Calculated properties

[GW (G0W0@r2SCAN)] BaMg2P2 (space group P-3m1): theoretical minimum vertical gap between the valence and conduction bands = 2.82 eV, quasiparticle residue at the top of the valence band = 0.76, spectral weight of the quasiparticle peak at the CBM = 0.79, theoretical E_gap with SO coupling = 2.13 eV, theoretical spin-orbit-corrected direct band-gap energy = 2.79 eV
[DFT-HSE06] Ti3Te2O12 (space group P312, #149): theoretical minimum vertical gap between the valence and conduction bands = 3.85 eV, theoretical E_gap with SO coupling = 3.68 eV